Simulation summary

crystal & symmetry & functional & result \\
\hline
monoclinic yttrium lutetium tantalum oxide (Y5LuTa2O14) & C2/m & PBEsol & volume of the conventional unit cell (44 atoms) 563.5 Å³ \\
orthorhombic BaRu2Ga5 intermetallic & Immm & PBEsol & volume of the conventional unit cell (Z = 2) 307.9 Å³ \\
orthorhombic As4Se3 & Pnma & HSE06+D3 & volume of the conventional unit cell (28 atoms) 718.8 Å³; volume per atom 25.67 Å³ \\
rhombohedral strontium calcium platinum oxide (SrCaPt3O8) & R3m & PBE & volume of the conventional unit cell (hexagonal axes) 551.2 Å³; number of atoms in the cell 39 \\
tetragonal cobalt niobium oxide (CoNb2O6) & P4_2/mnm & r2SCAN+U & volume of the conventional unit cell (18 atoms) 206.5 Å³; volume per atom 11.47 Å³ \\
cubic manganese silicide (MnSi2) & Fm-3m & r2SCAN & volume of the conventional unit cell (12 atoms) 168.7 Å³; volume per atom 14.06 Å³ \\
tetragonal ordered Sn0.25Ge0.25Si0.5N & I-4 & PET-OMat-S (machine-learned potential) & volume of the conventional unit cell (16 atoms) 207.4 Å³ \\
trigonal Hg2PbSTe2 & P3m1 & LDA & volume of the conventional unit cell (Z = 1) 198.5 Å³ \\
tetragonal barium indium antimonide (Ba4InSb4) & P4_2/nmc & r2SCAN+rVV10 & volume of the conventional unit cell (Z = 2) 735.7 Å³ \\
hexagonal TiSiC2 & P6_3mc & PBEsol & volume of the conventional unit cell 92.66 Å³; number of atoms in the cell 8 \\
cubic NaIn intermetallic & Fd-3m & r2SCAN+rVV10 & volume of the conventional unit cell 385.0 Å³; number of atoms in the cell 16 \\
BaSi2 & I41/amd & r2SCAN & volume of the conventional unit cell (12 atoms) 310.6 Å³; volume per atom 25.88 Å³ \\
orthorhombic Li4ZnCuAl2 intermetallic & Cmmm & N12 & volume of the conventional unit cell (Z = 2) 232.8 Å³; volume per atom 14.55 Å³ \\
orthorhombic InLiSi2O6 & C222 & MACE-MPA-0+D3(BJ) (machine-learned potential) & volume of the conventional unit cell (Z = 2) 290.4 Å³; volume per atom 14.52 Å³ \\
monoclinic C13H10N4O5 & C2 & SevenNet-l3i5+D3(BJ) (machine-learned potential) & volume of the conventional unit cell (Z = 2) 613.5 Å³ \\
orthorhombic TiCsSSe & Pmm2 & LDA & volume of the conventional unit cell (Z = 1) 124.4 Å³ \\
rhombohedral indium gallium scandium antimonide (InGa5ScSb7) & R3m & HSE06 & volume of the conventional unit cell (hexagonal axes) 1292 Å³; number of atoms in the cell 42 \\
tetragonal Sn3CaSe2S2 & P4/mmm & PBEsol & volume of the conventional unit cell (Z = 1) 198.6 Å³ \\
rhombohedral YZrCo3Al intermetallic & R3m & PET-OMat-S (machine-learned potential) & volume of the conventional unit cell (hexagonal axes, Z = 3) 272.9 Å³ \\
tetragonal strontium ruthenium sulfide (Sr2RuS4) & I4/mmm & r2SCAN & volume of the conventional unit cell 319.4 Å³; number of formula units Z 2; volume per atom 22.81 Å³ \\
tetragonal Ta3Al2 intermetallic & P4/mbm & EAM (force field) & volume of the conventional unit cell 175.1 Å³; number of atoms in the cell 10; volume per atom 17.51 Å³ \\
monoclinic magnesium nickel oxide (Mg2Ni3O8) & C2/m & r2SCAN & volume of the conventional unit cell 250.5 Å³; number of atoms in the cell 26 \\
monoclinic AlBi2S4Br & C2/m & HSE06+D3 & volume of the conventional unit cell 356.5 Å³; number of formula units Z 2; volume per atom 22.28 Å³ \\
monoclinic AuSi4Sb2 & C2/m & r2SCAN & volume of the conventional unit cell 304.2 Å³; number of formula units Z 2 \\
cubic TaYCdSrO6 & F-43m & PBEsol & volume of the conventional unit cell 550.3 Å³; number of formula units Z 4 \\
triclinic AlIn5As4P2 & P1 & PET-OMAD-S (machine-learned potential) & volume of the conventional unit cell 315.5 Å³; number of atoms in the cell 12 \\
half-Heusler BiPtLu & - & LAK & volume of the conventional unit cell (12 atoms) 305.3 Å³ \\
triclinic ZnCuAgSiTe2Se2 & P1 & HSE06 & volume of the conventional unit cell 205.3 Å³; number of atoms in the cell 8 \\
orthorhombic CuBO3 & Pnma & r2SCAN+U & volume of the conventional unit cell 253.4 Å³; number of atoms in the cell 20; volume per atom 12.67 Å³ \\
tetragonal ordered CdSn0.25Ge0.75As2 & I-4m2 & PBEsol & volume of the conventional unit cell (32 atoms) 829.6 Å³ \\
Ta2C & P-31m & r2SCAN+SOC & volume of the conventional unit cell (Z = 3) 123.9 Å³ \\
cubic thorium antimonide (ThSb) & Pm-3m & PBE & volume of the conventional unit cell (2 atoms) 57.56 Å³; volume per atom 28.78 Å³ \\